PBEsol+DMFT gives ZrTi2CuIn2 (I4/mmm) an electronic specific heat coefficient Cel/T of 14.982 mJ/(mol K²).